{"compound": "orthorhombic RhAs₄", "space_group": "I222, #23", "method": "r²SCAN+rVV10", "cell volume [Å³]": 3270, "number of atoms in the cell": 160}
{"compound": "monoclinic H₄B₂O₄", "space_group": "P2₁/c, #14", "method": "vdW-DF-cx", "unit cell volume (40 atoms) [Å³]": 356.0}
{"compound": "Nb2Rh2AsP", "space_group": "P21/m", "method": "PET-MAD-S 1.6 (machine-learned potential)", "unit cell volume [Å³]": 178.3, "number of formula units Z": 2}
{"compound": "Zn3CdS4", "space_group": "Pm", "method": "DFT-PBEsol", "unit-cell volume [Å³]": 328.4, "number of formula units Z": 2}
{"compound": "monoclinic AlGa₂InO₆", "space_group": "Cm, #8", "method": "SevenNet-l3i5+D3(BJ) (machine-learned potential)", "volume of the unit cell [Å³]": 226.7, "number of formula units Z": 2}
{"compound": "orthorhombic CdSr₂As₂", "space_group": "Cmc2₁, #36", "method": "DFT-r2SCAN", "unit-cell volume (20 atoms) [Å³]": 580.0, "volume per atom [Å³]": 29.00}
{"compound": "KCu3S2", "space_group": "C2/m", "method": "DFT-PBE", "cell volume [Å³]": 440.2, "number of atoms in the cell": 24}
{"compound": "rhombohedral HfSH₂", "space_group": "R3m, #160", "method": "r²SCAN+SOC", "conventional cell volume (hexagonal axes) [Å³]": 131.1, "number of atoms in the cell": 12}
{"compound": "rhombohedral TaTiC₂", "space_group": "R3̄m, #166", "method": "PET-MAD-S 1.6 (machine-learned potential)", "cell volume (hexagonal axes, 12 atoms) [Å³]": 127.7}
{"compound": "triclinic MoMn₂O₆", "space_group": "P1̄, #2", "method": "r²SCAN+U", "unit cell volume [Å³]": 789.1, "number of formula units Z": 8, "volume per atom [Å³]": 10.96}
{"compound": "AgCd2GaSe4", "space_group": "I-42m", "method": "r²SCAN+rVV10", "volume of the conventional unit cell (16 atoms) [Å³]": 422.6}
{"compound": "CuMnCrO4", "space_group": "P4122", "method": "r²SCAN+U", "cell volume V [Å³]": 287.8, "number of formula units Z": 4}
{"compound": "Na2UO4", "space_group": "Pbam", "method": "DFT-HSE06", "volume of the unit cell (14 atoms) [Å³]": 195.5}
{"compound": "monoclinic MgBa₂O₃", "space_group": "C2/c, #15", "method": "DFT-r2SCAN", "volume of the conventional unit cell (48 atoms) [Å³]": 849.1}
{"compound": "Ta4Mo3Rh", "space_group": "Pmmm", "method": "DFT-r2SCAN", "volume of the unit cell (Z = 1) [Å³]": 131.4}
{"compound": "AlB2-type ZrB2", "space_group": "P6/mmm", "method": "optB86b-vdW", "volume of the conventional unit cell (3 atoms) [Å³]": 30.72}